Within DFT-r2SCAN, BaCa2Al in Cmcm is found to have a cell volume of 643.4 Å³ and a number of atoms in the cell of 16.
Within DFT-HSE06, LiMg14InSeS15 in P4mm is found to have a cell volume of 571.5 Å³, a number of formula units Z of 1 and a volume per atom of 17.86 Å³.